Simulation summary

TaIr intermetallic (Pmma, no. 51) | r²SCAN+rVV10 | magnetic moment 0.00 μB per atom
V4TaC5 (I4/m) | PBEsol | formation energy -0.53 eV per atom
rubidium sodium lithium antimonide (RbNaLiSb) (R3m, no. 160) | HSE06 | theoretical band gap 0.68 eV
Sc5Ir intermetallic (C2/m, no. 12) | PBEsol | lowest optical phonon at the zone centre (negative if imaginary) 92.93 cm⁻¹